Simulation summary

formula, space group, theory, result
YBiW2O9, "C2/c, #15", r2SCAN meta-GGA, unit cell volume 1632 Å³; number of atoms in the cell 104
Sc3PdNi2, P4/mmm, rev-vdW-DF2, unit cell volume (6 atoms) 97.58 Å³
Hf2MoCo, "P4/mmm, #123", r2SCAN meta-GGA, unit cell volume 68.16 Å³; number of formula units Z 1
Ba3CaPt2O9, "C2/c, #15", r2SCAN meta-GGA, unit cell volume 897.6 Å³; number of atoms in the cell 60
La2Sn5, "Cmmm, #65", r2SCAN meta-GGA, unit cell volume 798.0 Å³; number of formula units Z 4; volume per atom 28.50 Å³
SrAu5, "P6/mmm, #191", PET-OMAD-S (machine-learned potential), unit cell volume (Z = 1) 123.8 Å³
TiCo7Ni, Imm2, GGA-PBEsol, unit cell volume (18 atoms) 193.3 Å³
MgIrGa, "Fdd2, #43", r2SCAN meta-GGA, unit cell volume 356.9 Å³; number of atoms in the cell 24; volume per atom 14.87 Å³
CuNbO3, "P2_1/c, #14", DFT-LDA, unit cell volume 212.8 Å³; number of formula units Z 4
LiRhSe2, "P-3m1, #164", r2SCAN meta-GGA, unit cell volume 71.91 Å³; number of atoms in the cell 4
Sc2In2GaN5, R-3m, GGA-PBEsol, unit cell volume (hexagonal axes) 340.4 Å³; number of formula units Z 3
HgHfF6, "R-3, #148", r2SCAN meta-GGA, unit cell volume (hexagonal axes) 388.6 Å³; number of atoms in the cell 24; volume per atom 16.19 Å³
NiAs-type TiTe, P63/mmc, r²SCAN+D3(BJ)-ATM, unit cell volume (Z = 2) 83.92 Å³
LuTaO4, "Cmmm, #65", r2SCAN meta-GGA, unit cell volume 154.5 Å³; number of atoms in the cell 12
TlCuHfSe3, "Cmcm, #63", r2SCAN meta-GGA, unit cell volume (Z = 4) 573.6 Å³; volume per atom 23.90 Å³
KCd4La, "F-43m, #216", PET-MAD-S 1.6 (machine-learned potential), unit cell volume 637.3 Å³; number of formula units Z 4